We ran PBEsol on Ta₂VO₆ in Cm and found that its conventional cell volume is 406.5 Å³, its number of atoms in the cell is 36 and its volume per atom is 11.29 Å³.

We ran r2SCAN on RuRh₅ in Cmmm and found that its cell volume is 164.2 Å³ and its number of atoms in the cell is 12.